DFT results

According to r2SCAN, YSe (F-43m) has a unit-cell volume of 259.0 Å³, a number of formula units Z of 4 and a volume per atom of 32.38 Å³.
According to PET-OMat-S (machine-learned potential), AgMg2GaS4 (#121) has a unit-cell volume (16 atoms) of 361.4 Å³.
At the r2SCAN level, Sr3Ta4O12F2 (R-3m) shows a unit-cell volume (hexagonal axes) of 883.9 Å³, a number of atoms in the cell of 63 and a volume per atom of 14.03 Å³.
According to HSE06, Ca4LaO4N (I4/m) has a unit-cell volume of 299.0 Å³ and a number of atoms in the cell of 20.
According to HSE06, NbV2 (Fd-3m) has a unit-cell volume (Z = 8) of 355.9 Å³.
According to PBEsol, BaZn2AlGe (#44) has a unit-cell volume (Z = 2) of 210.8 Å³ and a volume per atom of 21.08 Å³.
According to CHGNet 0.3.0 (machine-learned potential), IrB (#194) (remark: doubtful: it relaxed to a cell whose proportions differ from the given one's by over 8%) has a unit-cell volume of 43.20 Å³, a number of atoms in the cell of 4 and a volume per atom of 10.80 Å³.
At the r2SCAN level, LiZrSe2 (#194) shows a unit-cell volume (8 atoms) of 161.3 Å³ and a volume per atom of 20.16 Å³.
According to r2SCAN+rVV10, Ra2SrBr6 (#189) has a unit-cell volume of 300.2 Å³ and a number of atoms in the cell of 9.
At the r2SCAN+rVV10 level, Zr3Ti3Mo4Te3Se7S10 (#1) shows a unit-cell volume of 680.4 Å³ and a number of formula units Z of 1.
At the PBEsol level, LiCl (#186) shows a unit-cell volume (Z = 2) of 80.48 Å³.
According to r2SCAN, CeIrBe (#12) has a unit-cell volume (12 atoms) of 225.2 Å³.
At the rVV10 level, NaCl-type GeSe shows a unit-cell volume (8 atoms) of 188.8 Å³.
According to r2SCAN, La2Pt3Ga4Sn (P-4m2) has a unit-cell volume of 203.6 Å³ and a number of atoms in the cell of 10.
At the rSCAN level, CsCl-type MgO shows a unit-cell volume of 18.05 Å³ and a number of atoms in the cell of 2.
At the r2SCAN+rVV10 level, Pd2Br6Cl (#15) shows a unit-cell volume (Z = 4) of 994.0 Å³.
At the PBEsol level, SrAl2C2 (#164) shows a unit-cell volume of 69.61 Å³, a number of formula units Z of 1 and a volume per atom of 13.92 Å³.
According to r2SCAN, Gd2MgPd2 (#127) has a unit-cell volume of 227.1 Å³ and a number of formula units Z of 2.
At the PBEsol level, YSbO4 (I41/amd) shows a unit-cell volume of 350.1 Å³ and a number of formula units Z of 4.
According to PBE, Ho2Co6As5 (#139) has a unit-cell volume (26 atoms) of 392.9 Å³ and a volume per atom of 15.11 Å³.
At the PBEsol level, NdCuSi (#194) shows a unit-cell volume (Z = 2) of 117.0 Å³.
At the r2SCAN level, Cs2Np2F13 (P-3) shows a unit-cell volume (Z = 1) of 329.0 Å³ and a volume per atom of 19.35 Å³.
At the r2SCAN level, Ti3AlN (#221) shows a unit-cell volume (5 atoms) of 69.50 Å³.
At the r2SCAN level, MnCr2TaO8 (#65) (remark: not the ground state) shows a unit-cell volume of 242.3 Å³ and a number of atoms in the cell of 24.
At the r2SCAN+rVV10 level, NaGeSiN3 (#9) shows a unit-cell volume (Z = 4) of 267.8 Å³.
At the PBEsol level, LaTi2AlO6 (#31) shows a unit-cell volume (20 atoms) of 220.2 Å³ and a volume per atom of 11.01 Å³.
According to PBE+U, InFe2GaO5 (#15) has a unit-cell volume of 455.8 Å³ and a number of atoms in the cell of 36.
At the SevenNet-0 (machine-learned potential) level, TiV2RuN4 (#164) shows a unit-cell volume of 75.64 Å³, a number of atoms in the cell of 8 and a volume per atom of 9.455 Å³.
At the r2SCAN level, Ti2WCr2Mo (#12) shows a unit-cell volume (12 atoms) of 181.3 Å³.
According to rev-vdW-DF2, TaMoSe4 (#10) has a unit-cell volume of 126.3 Å³ and a number of formula units Z of 1.
According to r2SCAN, Sr3AlGe3 (#12) has a unit-cell volume (28 atoms) of 756.6 Å³.
At the r2SCAN+D4 level, Cs5P5Se12 (#81) shows a unit-cell volume (44 atoms) of 1485 Å³.